Computed values

Crystal; Symmetry; Case; Functional; Remark; Seebeck coefficient S at T = 900 K and doping concentration 1e+18 cm⁻³ [μV K⁻¹]; Seebeck coefficient S at T = 900 K and doping concentration 1e+19 cm⁻³ [μV K⁻¹]; Seebeck coefficient S at T = 900 K and doping concentration 1e+20 cm⁻³ [μV K⁻¹]; Seebeck coefficient S at T = 900 K and doping concentration 1e+21 cm⁻³ [μV K⁻¹]
Y2SnSe4; C2/m, #12; conduction-band electrons; r²SCAN + SOC; The undoped crystal's own electrons and holes change the coefficient by 10 μV/K or more up to 10¹⁸ per cm³ at 900 K, and the second set's often at heavier doping and lower temperature too. Those values hang on the gap, and on giving electrons and holes the same relaxation time. r2SCAN usually makes a gap too narrow. HSE06 gives these bands a gap of 1.20 eV; -552; -478; -284; -105
ordered Sr0.8Ca0.2Te; I4/mmm, #139; conduction-band electrons; r²SCAN + SOC; -; -623; -425; -233; -79
Li3BS3; Pnma, #62; mobile holes (h⁺); r²SCAN + SOC; -; 786; 587; 389; 192
delafossite AgAlO2; R-3m, #166; mobile holes (h⁺); r²SCAN + SOC; -; 856; 658; 460; 261
Rb2Mg(H2P2O7)2·2H2O; P-1; holes; HSE06 + SOC; The holes are so heavy that they may hop rather than move in bands, which the calculation assumes; 839; 640; 442; 242
ordered Cd0.5Zn0.5O; Pna21, #33; mobile holes (h⁺); r²SCAN + SOC; The undoped crystal's own electrons and holes change the coefficient by 10 μV/K or more up to 10¹⁹ per cm³ at 600 K and up to 10²⁰ at 900 K, and the second set's often at heavier doping and lower temperature too. Those values, of which some even have their sign reversed, hang on the gap, and on giving electrons and holes the same relaxation time. r2SCAN usually makes a gap too narrow. HSE06 gives these bands a gap of 1.59 eV; -207; 71; 383; 207
Th3P4-type Th3Sb4; -; conduction-band electrons; r²SCAN + SOC; The undoped crystal's own electrons and holes change the coefficient by 10 μV/K or more up to 10¹⁹ per cm³ at 300 K, up to 10²⁰ at 600 K and up to 10²⁰ at 900 K, and the second set's often at heavier doping and lower temperature too. Those values, of which some even have their sign reversed, hang on the gap, and on giving electrons and holes the same relaxation time. r2SCAN usually makes a gap too narrow. HSE06 gives these bands a gap of 0.07 eV; 3; -9; -92; -104
BaPt(PO4)2; C2/m; holes; r²SCAN + SOC; -; 777; 579; 380; 182